Calculated properties

[r²SCAN+rVV10 with HSE06 band edges] Pbam PbZrO3(001) grown on P63/mmc MgMoN2(10-12): band offset VBM(film) − VBM(substrate) = -2.27 eV, band offset CBM(film) − CBM(substrate) = -0.01 eV
[r²SCAN+rVV10 with HSE06 band edges] I4/mmm SnF4(001) on P-4m2 Ga2AsP(001) [zincblende (100)]: band offset VBM(film) − VBM(substrate) = -6.07 eV, band offset CBM(film) − CBM(substrate) = -2.29 eV
[r²SCAN+rVV10 with HSE06 band edges] P2/c ScTaO4(11-1) on Pmn21 AgCu2PS4(010): band offset VBM(film) − VBM(substrate) = -2.66 eV, band offset CBM(film) − CBM(substrate) = 0.64 eV
[r²SCAN+rVV10 with HSE06 band edges] Fm-3m CaO(100) grown on R-3m BaGeF6(01-12), fit 2: band offset VBM(film) − VBM(substrate) = 4.27 eV, band offset CBM(film) − CBM(substrate) = 1.02 eV
[r²SCAN+rVV10 with HSE06 band edges] R-3m NaRhO2(0001) grown on P3221 SiO2(10-10): band offset VBM(film) − VBM(substrate) = 3.89 eV, band offset CBM(film) − CBM(substrate) = -0.731 eV
[r²SCAN+rVV10 with HSE06 band edges] Pnma LaAsTe(001) grown on Fd-3m Si(100): band offset VBM(film) − VBM(substrate) = 0.0578 eV, band offset CBM(film) − CBM(substrate) = -0.603 eV
[r²SCAN+rVV10 with HSE06 band edges] P63mc InN(10-10) on Cmc21 Si2N2O(100): band offset VBM(film) − VBM(substrate) = 1.48 eV, band offset CBM(film) − CBM(substrate) = -4.49 eV
[r²SCAN+rVV10 with HSE06 band edges] I-42d MgGeAs2(110) grown on I-42d CdGeAs2(110) (remark: not checked against measurements): band offset VBM(film) − VBM(substrate) = -0.38 eV, band offset CBM(film) − CBM(substrate) = 0.68 eV
[hybrid DFT (HSE06)] P-4m2 InGaP2(112) [zincblende (110)] grown on I-42d AgInS2(110), fit 2 (remark: not checked against measurements): band offset VBM(film) − VBM(substrate) = 0.46 eV, band offset CBM(film) − CBM(substrate) = 0.80 eV
[r²SCAN+rVV10 with HSE06 band edges] P41212 TeO2(110) grown on I-42d AgGaS2(101): band offset VBM(film) − VBM(substrate) = -1.09 eV, band offset CBM(film) − CBM(substrate) = 0.77 eV
[hybrid DFT (HSE06)] F-43m GaAs(110) grown on Fd-3m Ge(110), fit 2 (remark: this method missed its lab check): band offset VBM(film) − VBM(substrate) = -0.61 eV, band offset CBM(film) − CBM(substrate) = 0.02 eV; vs experiment: the interface of GaAs with Ge: conduction band offset 0.15 eV (in size, p-Ge on n- or p-GaAs, current-voltage); the interface of Ge with GaAs: valence band offset 0.48 eV (in size, (-1-1-1) face, GaAs 2x2 starting surface)
[r²SCAN+rVV10 with HSE06 band edges] Fd-3m Si(111) on P63mc ZnO(0001)A, fit 2: band offset VBM(film) − VBM(substrate) = 1.10 eV, band offset CBM(film) − CBM(substrate) = -0.304 eV; vs experiment: the interface of ZnO with Si: valence band offset 3.37 eV (Si's edge is the higher, film, B-doped hydrogenated microcrystalline Si on Al-doped ZnO, corrected for band bending, hard X-ray photoelectron spectroscopy)
[r²SCAN+rVV10 with HSE06 band edges] I41/a SrMoO4(001) grown on Fd-3m Ge(100): band offset VBM(film) − VBM(substrate) = -4.96 eV, band offset CBM(film) − CBM(substrate) = -0.451 eV
[r²SCAN+rVV10 with HSE06 band edges] Pna21 ZnSiN2(010) grown on Fm-3m CaF2(110): band offset VBM(film) − VBM(substrate) = 4.34 eV, band offset CBM(film) − CBM(substrate) = -0.271 eV
[r²SCAN+rVV10 with HSE06 band edges] C2/m In2Si2O7(010) grown on P42/mnm SnO2(110): band offset VBM(film) − VBM(substrate) = 0.104 eV, band offset CBM(film) − CBM(substrate) = 2.03 eV
[r²SCAN+rVV10 with HSE06 band edges] F-43m BN(100) on P43212 ZnP2(001): band offset VBM(film) − VBM(substrate) = -2.12 eV, band offset CBM(film) − CBM(substrate) = 1.55 eV
[r²SCAN+rVV10 with HSE06 band edges] P63mc AlN(10-10) grown on Cmcm SnSe(010): band offset VBM(film) − VBM(substrate) = -2.30 eV, band offset CBM(film) − CBM(substrate) = 2.85 eV
[r²SCAN+rVV10 with HSE06 band edges] F-43m YNiBi(110) grown on I-42d AgGaTe2(101): band offset VBM(film) − VBM(substrate) = 0.70 eV, band offset CBM(film) − CBM(substrate) = -0.14 eV
[r²SCAN+rVV10 with HSE06 band edges] F-43m InAs(110) on P42/mnm GeO2(110): band offset VBM(film) − VBM(substrate) = 2.69 eV, band offset CBM(film) − CBM(substrate) = -0.76 eV
[r²SCAN+rVV10 with HSE06 band edges] F-43m CdS(100) grown on I-4 Cu2ZnSnSe4(100): band offset VBM(film) − VBM(substrate) = -1.21 eV, band offset CBM(film) − CBM(substrate) = 0.132 eV; vs experiment: the interface of CdS with Cu2ZnSnSe4: conduction band offset 0.6 eV (CdS's edge is the higher, spike type, approximate, interdiffused interface, depends on CdS deposition, depth-resolved UV photoemission)
[r²SCAN+rVV10 with HSE06 band edges] Ibam Ba2ZnSb2(010) grown on Aea2 Si2CN4(100): band offset VBM(film) − VBM(substrate) = 3.35 eV, band offset CBM(film) − CBM(substrate) = -1.80 eV
[r²SCAN+rVV10 with HSE06 band edges] Fd-3m Si(111) grown on P41212 TeO2(110): band offset VBM(film) − VBM(substrate) = 2.20 eV, band offset CBM(film) − CBM(substrate) = -0.81 eV
[r²SCAN+rVV10 with HSE06 band edges] I-42d CdSiAs2(101) grown on F-43m CdS(110): band offset VBM(film) − VBM(substrate) = 1.16 eV, band offset CBM(film) − CBM(substrate) = 0.50 eV
[r²SCAN+rVV10 with HSE06 band edges] P4/nmm AgLaOS(001) grown on I4/mmm Ca4Bi2O(001): band offset VBM(film) − VBM(substrate) = -2.52 eV, band offset CBM(film) − CBM(substrate) = -1.05 eV
[r²SCAN+rVV10 with HSE06 band edges] F-43m BeTe(110) on Fm-3m CrN(100): band offset VBM(film) − VBM(substrate) = -0.76 eV, band offset CBM(film) − CBM(substrate) = 0.01 eV
[r²SCAN+rVV10 with HSE06 band edges] F-43m GaN(110) grown on P-4m2 InGaP2(112) [zincblende (110)]: band offset VBM(film) − VBM(substrate) = -1.52 eV, band offset CBM(film) − CBM(substrate) = -0.30 eV
[hybrid DFT (HSE06)] F-43m CuBr(100) on F-43m AlP(100), fit 2 (remark: this method missed its lab check): band offset VBM(film) − VBM(substrate) = 0.61 eV, band offset CBM(film) − CBM(substrate) = 0.53 eV
[r²SCAN+rVV10 with HSE06 band edges] F-43m GaAs(110) grown on F-43m ErNiSb(110) (remark: 4f levels left out): band offset VBM(film) − VBM(substrate) = -0.28 eV, band offset CBM(film) − CBM(substrate) = 0.63 eV
[r²SCAN+rVV10 with HSE06 band edges] I-42d CuAlTe2(110) grown on P42/mnm TiO2(101): band offset VBM(film) − VBM(substrate) = 2.46 eV, band offset CBM(film) − CBM(substrate) = 1.20 eV
[r²SCAN+rVV10] I-42d CuAlTe2(001) grown on I-42d ZnSnSb2(100) (remark: not checked against measurements): band offset VBM(film) − VBM(substrate) = -0.12 eV, band offset CBM(film) − CBM(substrate) = 1.39 eV
[r²SCAN+rVV10 with HSE06 band edges] P41212 SiO2(100) grown on P42/mnm SnO2(110), fit 2: band offset VBM(film) − VBM(substrate) = -0.243 eV, band offset CBM(film) − CBM(substrate) = 4.46 eV
[r²SCAN+rVV10 with HSE06 band edges] P42/mnm MnF2(100) on Pnma YScO3(001): band offset VBM(film) − VBM(substrate) = 0.69 eV, band offset CBM(film) − CBM(substrate) = -0.79 eV